First-principles data

With r²SCAN, we obtain for K4Sn9 (P21/c) a conventional cell volume of 2012 Å³, a number of formula units Z of 4 and a volume per atom of 38.70 Å³.
With PBEsol, we obtain for Y₂MnFeO₆ (P-6m2, hexagonal) (remark: not the ground state) a volume of the unit cell of 122.5 Å³ and a number of formula units Z of 1.
With r²SCAN, we obtain for ZrAg₂Zn (Fm-3m, cubic) a unit cell volume (Z = 4) of 281.9 Å³.
With r²SCAN+rVV10, we obtain for AgTe₇ (C2, monoclinic) a cell volume V of 1041 Å³ and a number of formula units Z of 4.
Calculations on BaSnZrTiO₆ (P4mm, tetragonal) with SevenNet-0 (machine-learned potential) yield a unit cell volume (Z = 1) of 146.0 Å³ and a volume per atom of 14.60 Å³.
With r²SCAN, we obtain for Cu₆MgO₈ (Fm-3m, cubic) a cell volume V (Z = 4) of 729.0 Å³ and a volume per atom of 12.15 Å³.
Calculations on Pt₂SnBi₃ (Pm, monoclinic) with r²SCAN+rVV10 yield a cell volume of 153.1 Å³, a number of formula units Z of 1 and a volume per atom of 25.52 Å³.
With r²SCAN, we obtain for ZnInGa (P4/nmm, tetragonal) a cell volume V of 117.1 Å³ and a number of atoms in the cell of 6.
Calculations on Pb₂HfTiO₆ (Pmm2, orthorhombic) with MACE-MPA-0 (machine-learned potential) yield a unit cell volume (10 atoms) of 139.7 Å³.
Calculations on Cd₇ZnS₆Se₂ (P3m1, trigonal) with Stillinger-Weber (force field) yield a cell volume of 398.6 Å³ and a number of atoms in the cell of 16.
With PBEsol, we obtain for cubic K₂SnCl₆ (Fm-3m, cubic) a volume of the unit cell (Z = 4) of 983.8 Å³.
Calculations on HfPt4Se9Te (P3m1) with rVV10 yield a volume of the conventional unit cell (15 atoms) of 347.6 Å³.